hexagonal Co2 Ru3 Ta1 in No. 187 | rMS-RPBEl | density of states within about 0.2 eV of the Fermi level 1.005 states/eV per atom | spin polarisation near the Fermi level 13.44 % | largest spin moment on one atom 1.321 μB